Simulation summary

Within r²SCAN+rVV10, monoclinic YScIn₂Te₄ [P2/m, monoclinic] is found to have a resistivity times mean free path along worst axis of 485 ×10⁻¹⁶ Ω m².
Within r²SCAN+rVV10, orthorhombic PdSe2 [Pbca] is found to have a resistivity times mean free path along worst axis of 852 ×10⁻¹⁶ Ω m².
Within r²SCAN, Ni5In3Sn2 [Cmcm] is found to have a resistivity times mean free path along worst axis of 23.0 ×10⁻¹⁶ Ω m².
rhombohedral Pd₄Zn₃In [R3̄m, rhombohedral] was studied in r²SCAN, where its resistivity times mean free path along worst axis equals 9.15 ×10⁻¹⁶ Ω m².
orthorhombic Y₂Ni₅Pt₅ [Pmmm, orthorhombic] was studied in r²SCAN, where its resistivity times mean free path along worst axis equals 16.2 ×10⁻¹⁶ Ω m² and its spin polarisation of current equals 16 %.
Within r²SCAN, hexagonal SmAgPb [P6₃mc, hexagonal] is found to have a resistivity times mean free path along worst axis of 146 ×10⁻¹⁶ Ω m².
Within r²SCAN, tetragonal FeNiPd [I4mm, tetragonal] is found to have a resistivity times mean free path along worst axis of 15.0 ×10⁻¹⁶ Ω m² and a spin polarisation of current of 41 %.
Within r²SCAN, La2ScGe2 [Immm] is found to have a resistivity times mean free path along worst axis of 83.2 ×10⁻¹⁶ Ω m².